DFT results

Within PET-OMat-S (machine-learned potential), Al5GaN4P2 in P31m is found to have a cell volume V of 164.8 Å³ and a number of formula units Z of 1. CaAl$_{2}$HfO$_{6}$ in R32 was studied in PBE, where its cell volume V (hexagonal axes) equals 301.8 Å³ and its number of formula units Z equals 3. Within PBE, Ag$_{3}$CuIn$_{8}$ in C222 is found to have a cell volume V of 542.3 Å³ and a number of atoms in the cell of 24. Within r²SCAN+rVV10, KNaRuCl$_{6}$ in P-31c is found to have a cell volume V (Z = 2) of 494.1 Å³.